Computed values

orthorhombic mercury zinc telluride (HgZn3Te4) in Pmn21, #31 by an optimally tuned hybrid (PBE-based) → tuned fraction of short-range exact exchange 29.8 %, spatial spread of the Wannier orbital on which the hybrid functional is tuned 4.15 Å²